Computed values

| Compound | Space group | Method | Remark | Result | measured |
|---|---|---|---|---|---|
| C32H22As2N4O2 | P-1 | r2SCAN+rVV10 | - | hull distance 271 meV per atom; cohesive energy per atom 5.27 eV/atom; theoretical density 1.70 g/cm3 | - |
| NbAsO4 | Pna2_1 | r²SCAN | - | hull distance 32 meV per atom; cohesive energy per atom 5.62 eV/atom; theoretical density 4.78 g/cm3 | - |
| RhCoCsSe3 | P2_1/m | r2SCAN+rVV10 | - | hull distance 12 meV per atom; cohesive energy per atom 3.98 eV/atom; theoretical density 5.93 g/cm3 | - |
| K3Ge2Nb3O13 | P-62m | r²SCAN | - | hull distance 28 meV per atom; cohesive energy per atom 5.64 eV/atom; theoretical density 4.30 g/cm3 | density 4.19 g/cm³ (hexagonal, powder) |
| NbSrO2N | Ima2 | r²SCAN | - | hull distance 0.0 meV per atom; cohesive energy per atom 6.29 eV/atom; theoretical density 5.59 g/cm3 | - |
| SnPO3F | P21/c | r2SCAN+rVV10 | - | hull distance 0.0 meV per atom; cohesive energy per atom 5.02 eV/atom; theoretical density 4.14 g/cm3; formation energy E_f calculated with spin–orbit coupling (SOC) -2.271 eV/atom | - |
| Bi2Ni2HfMg | I-42d | r²SCAN | - | hull distance 0.0 meV per atom; cohesive energy per atom 4.02 eV/atom; theoretical density 10.29 g/cm3; formation energy E_f calculated with spin–orbit coupling (SOC) -0.319 eV/atom | - |
| NbMnO4 | Pm | r2SCAN+U | - | hull distance 70 meV per atom; theoretical density 4.98 g/cm3 | NbMnO4 (rutile, P42/mnm): density 5.02 g/cm³ (293 K, pycnometry) |
| Na3Sc2AlSe6 | C2/m | r²SCAN | - | hull distance 36 meV per atom; cohesive energy per atom 4.11 eV/atom; theoretical density 4.08 g/cm3 | - |
| HoY2Ag3S6 | C2/m | r2SCAN+rVV10 | 4f levels left out | hull distance 29 meV per atom; theoretical density 5.66 g/cm3 | - |
| OsP3O9 | P-1 | r²SCAN | - | hull distance 18 meV per atom; cohesive energy per atom 5.28 eV/atom; theoretical density 3.88 g/cm3; formation energy E_f calculated with spin–orbit coupling (SOC) -1.917 eV/atom | - |
| CsIrHF6 | P1 | r²SCAN | - | hull distance 39 meV per atom; cohesive energy per atom 3.73 eV/atom; theoretical density 4.89 g/cm3; formation energy E_f calculated with spin–orbit coupling (SOC) -2.043 eV/atom | - |
| ScAgCaSe3 | Cmcm | r²SCAN | - | hull distance 99 meV per atom; cohesive energy per atom 4.29 eV/atom; theoretical density 5.18 g/cm3 | - |
| MgN2O6 | Pa-3 | r²SCAN | - | hull distance 0.0 meV per atom; cohesive energy per atom 4.09 eV/atom; theoretical density 2.29 g/cm3 | density 2.3 g/cm³ (cubic, approximate) |
| KNiRuBr6 | P312 | r2SCAN+U+rVV10 | - | hull distance 45 meV per atom; theoretical density 4.25 g/cm3 | - |
| Mn2KCsBr6 | C2/c | r2SCAN+U+rVV10 | - | hull distance 88 meV per atom; theoretical density 3.47 g/cm3 | - |
| Hf3Lu4O12 | P-1 | r²SCAN | - | hull distance 0.0 meV per atom; cohesive energy per atom 7.56 eV/atom; theoretical density 9.94 g/cm3; formation energy E_f calculated with spin–orbit coupling (SOC) -3.844 eV/atom | - |
| Nb4Ta4Mn4MgO24 | P2 | r2SCAN+U | - | hull distance 64 meV per atom; theoretical density 6.57 g/cm3; formation energy E_f calculated with spin–orbit coupling (SOC) -2.847 eV/atom | - |
| CeCN2Br | P2_1/m | r²SCAN | - | hull distance 0.0 meV per atom; cohesive energy per atom 5.76 eV/atom; theoretical density 5.19 g/cm3 | - |
| V3MnZn2O8 | C2/m | r2SCAN+U | - | hull distance 11 meV per atom; theoretical density 5.18 g/cm3 | - |
| GaSr2 | I4/mmm | r2SCAN+rVV10 | - | hull distance 39 meV per atom; cohesive energy per atom 2.61 eV/atom; theoretical density 3.69 g/cm3 | - |
| Cr2MgO6 | Amm2 | r2SCAN+U | - | hull distance 84 meV per atom; theoretical density 2.84 g/cm3 | - |
| Cu(C2SO4F3)2·4H2O | P-1 | r2SCAN+U+rVV10 | - | hull distance 184 meV per atom; theoretical density 2.36 g/cm3 | - |
| FeOCl-type ZrNBr | - | r2SCAN+rVV10 | - | hull distance 43 meV per atom; cohesive energy per atom 5.99 eV/atom; theoretical density 4.77 g/cm3 | - |
| MgNaRbP2O7 | Cmc2_1 | r²SCAN | - | hull distance 6 meV per atom; cohesive energy per atom 5.13 eV/atom; theoretical density 2.75 g/cm3 | - |
| Ba6Mg7H26 | Immm | r²SCAN | - | hull distance 0.0 meV per atom; cohesive energy per atom 2.67 eV/atom; theoretical density 3.31 g/cm3 | - |
| K2FeF5·H2O | C2/c | r2SCAN+U | - | hull distance 2 meV per atom; theoretical density 2.75 g/cm3 | - |
| PuCaCs2Cl6 | Fm-3m | r2SCAN+U | - | hull distance 6 meV per atom; theoretical density 3.74 g/cm3 | - |
| ordered FrI0.8Cl0.2 | Immm | r2SCAN+rVV10 | - | hull distance 67 meV per atom; theoretical density 4.89 g/cm3; formation energy E_f calculated with spin–orbit coupling (SOC) -1.774 eV/atom | - |
| MnCu3Cs2F12 | R-3m | r2SCAN+U | - | hull distance 0.0 meV per atom; theoretical density 4.39 g/cm3 | - |
| HoErY2N4 | P2/m | r²SCAN | 4f levels left out | hull distance 3 meV per atom; theoretical density 8.16 g/cm3 | - |
| C8H18O4S4 | C2/c | r2SCAN+rVV10 | - | hull distance 127 meV per atom; cohesive energy per atom 4.09 eV/atom; theoretical density 1.54 g/cm3 | - |